Computed values

Task: estimate the r2SCAN+D3(BJ) result for Ga2InTe2Se (#8) (biaxially strained by -3% in the (001) plane).
Answer: largest Se–ligand distance in the first coordination shell 2.648 angstrom